Calculated properties

With r²SCAN+D3(BJ), we obtain for PtS2 (platinum disulfide) in P63mc, #186 a unit-cell volume of 114.9 Å³, a number of formula units Z of 2 and a volume per atom of 19.15 Å³.

With MACE-MPA-0 (machine-learned potential), we obtain for Sn2SiGeSe8 in Imm2, #44 a unit-cell volume of 621.0 Å³, a number of atoms in the cell of 24 and a volume per atom of 25.87 Å³.

With MACE-MPA-0 (machine-learned potential), we obtain for KLaSSe in R3m a volume of the unit cell (hexagonal axes, 12 atoms) of 374.6 Å³ and a volume per atom of 31.22 Å³.

With r²SCAN+D3(BJ), we obtain for P2S3O2 in C2/c a volume of the unit cell (28 atoms) of 527.0 Å³.

With r2SCAN, we obtain for Li2PbS2Se in Cmc21, #36 a volume of the conventional unit cell (Z = 4) of 580.7 Å³ and a volume per atom of 24.19 Å³.

With MACE-MPA-0 (machine-learned potential), we obtain for PbSb2O6 in P-31m a unit cell volume of 137.6 Å³, a number of formula units Z of 1 and a volume per atom of 15.29 Å³.

Calculations on CoPtNi3Al3 in P4mm, #99 with PBEsol yield a conventional cell volume of 94.51 Å³, a number of formula units Z of 1 and a volume per atom of 11.81 Å³.

Calculations on Mg3Ir8B6 in Fmmm with r2SCAN yield a volume of the conventional unit cell of 879.2 Å³, a number of formula units Z of 4 and a volume per atom of 12.93 Å³.